Computed values

rhombohedral Cd4ZnS4Se (R3m) / r2SCAN / unit cell volume (hexagonal axes): 745.2 Å³ / number of formula units Z: 3 / volume per atom: 24.84 Å³
tetragonal Ba2Ag2SeTeH2 (P4mm) / PBEsol / unit cell volume: 176.9 Å³ / number of atoms in the cell: 8 / volume per atom: 22.12 Å³
tetragonal tungsten bronze Ba3Nb5O15 / r2SCAN / unit cell volume: 637.1 Å³ / number of atoms in the cell: 46
SrMg3O4 (I-42m) / HSE06 / volume of the conventional unit cell: 207.4 Å³ / number of atoms in the cell: 16 / volume per atom: 12.96 Å³
rhombohedral Hf3Al4C6 (R-3m) / r2SCAN / cell volume V (hexagonal axes, 39 atoms): 464.5 Å³
Ba2HfGeO6 (Fm-3m) / HSE06 / volume of the unit cell: 521.2 Å³ / number of atoms in the cell: 40
monoclinic Sr2TaN3 (C2/c) / r²SCANh / volume of the unit cell (Z = 8): 850.6 Å³
tetragonal AgInS2 / SevenNet-0 (machine-learned potential) / volume of the conventional unit cell: 405.8 Å³ / number of formula units Z: 4